Simulation summary

CaIn2S4 (calcium indium sulfide) [#91]
functional: r²SCAN
bulk over shear modulus: 2.96
longitudinal sound speed: 5.04 km/s
transverse sound speed: 2.43 km/s
mean sound speed: 2.74 km/s
Debye temperature: 282 K
minimum lattice thermal conductivity: 0.66 W/(m K)

Rh2Si [#225]
functional: r²SCAN
energy of formation: -0.74 eV/atom